We ran r2SCAN meta-GGA on ScZr6Rh2 in C2/m and found that its ε1 at 633 nm is -3.7 and its Im(ε) at 633 nm is 24.
When SrPb4Se4S in Immm is calculated with HSE06 hybrid DFT, the lattice constant a is 4.352 Å, the lattice parameter b is 6.139 Å, the length of lattice vector c is 21.78 Å, the density is 7.218 g/cc, the mean nearest-neighbor separation is 3.057 Å and the shortest center-to-vertex distance in the Se coordination polyhedron is 3.071 Å.